DFT results

SnCuAg2 in F-43m
functional: r2SCAN
elastic constant C11: 96.1 GPa
elastic constant C12: 96.5 GPa
elastic constant C44: 39.1 GPa

C12H10Ho2O16 in P-1
functional: r²SCAN+rVV10
elastic constant C11: 58.3 GPa
elastic constant C12: 46.2 GPa
elastic constant C13: 35.3 GPa
elastic constant C22: 104 GPa
elastic constant C23: 60.8 GPa
elastic constant C33: 122 GPa